We ran r2SCAN on the (120) facet of wurtz-stannite Ag2CdGeS4 (remark: perhaps lowered by a distortion) and found that its γ_surf is 0.25 J m⁻². When the (101) facet of YPtSi3 (No. 107) is calculated with r2SCAN, the γ_surf is 1.14 J m⁻². We ran r2SCAN+rVV10 on the (100) facet of ordered Cd0.5Zn0.5Se (No. 31) (outermost layer CdZnSe2, subsurface CdZnSe2) and found that its γ_surf is 0.43 J m⁻². When the (310) facet of A15 Ti3Au is calculated with r2SCAN, the γ_surf is 2.18 J m⁻². We ran r2SCAN on the (120) facet of ordered Cd0.5Zn0.5O (No. 26) and found that its γ_surf is 0.90 J m⁻². When the (221) facet of B2 ScPt (No. 221) is calculated with r2SCAN, the γ_surf is 1.43 J m⁻². We ran r2SCAN on the (10-11) facet of LiCa3OsO6 (No. 167) (remark: may be polar) and found that its γ_surf is 1.36 J m⁻². When the (210) facet of TaCoB2 (No. 62) (spin polarisation off) is calculated with r2SCAN, the γ_surf is 2.88 J m⁻². When the (001) facet of scheelite-type BaWO4 (No. 88) (6.3 Å thin film) is calculated with MACE-MPA-0 (machine-learned potential), the γ_surf is 0.39 J m⁻². When the (11-1) facet of ordered Ba0.5Ca1.5PbO4 (No. 6) is calculated with r2SCAN, the γ_surf is 0.85 J m⁻². When the (10-1) surface of C22H18CuN10O14S4 (P-1) (ending in 2 H (out of OH2) over S, C, O (out of OH2) and C) is calculated with r2SCAN+rVV10, the γ_surf is 0.13 J m⁻². When the (10-10) surface of Li2NiN (P-3m1) is calculated with r2SCAN, the γ_surf is 0.50 J m⁻². We ran r2SCAN+rVV10 on the (010) facet of TaTe5 (No. 63) and found that its γ_surf is 0.15 J m⁻². We ran PET-OMat-S (machine-learned potential) on the (001) facet of Ni5SnAs2 (No. 71) (11.1 Å thin film) and found that its γ_surf is 1.08 J m⁻². When the (110) facet of La3PBr3 (No. 214) is calculated with r2SCAN, the γ_surf is 0.47 J m⁻². When the (001) facet of Mg2ZrIr3 (No. 65) is calculated with r2SCAN, the γ_surf is 2.11 J m⁻².